Computed values

Compound  Symmetry  Case  Theory  δ(Sn) relative to CaSnO3 or SnO2 [mm/s]  Mössbauer quadrupole splitting of tin [mm/s]  Electric field gradient V_zz at Sn [×10²¹ V/m²]  (V_xx − V_yy)/V_zz at the Sn site
Sr2ZnSnN  P21/m  119Sn Mössbauer spectrum  r2SCAN+rVV10  2.06  -2.41  28.8  0.25
rhombohedral SnGa6Mg12  R-3  119Sn Mössbauer spectrum  DFT-r2SCAN  2.06  0.19  -2.35  0.00
Pr2Ni2Sn  Immm  119Sn Mössbauer spectrum  DFT-r2SCAN  1.63  0.32  -3.70  0.46
Sc3Rh2Sn  P4/mmm  119Sn Mössbauer spectrum  DFT-r2SCAN  1.97  1.42  -17.1  0.00
tetragonal SnInSe2  I4mm  119Sn Mössbauer spectrum  r2SCAN+rVV10  3.05  1.17  -14.1  0.00
hexagonal Sn2In3CuCa3  P-62m  119Sn Mössbauer spectrum  DFT-r2SCAN  2.01  1.87  -22.6  0.00
tetragonal Sn2Y3  P4/mbm  119Sn Mössbauer spectrum  DFT-r2SCAN  1.80  -1.25  14.9  0.21
monoclinic Sn2Ga4In  C2/c  119Sn Mössbauer spectrum  DFT-r2SCAN  2.25  -1.28  14.0  0.81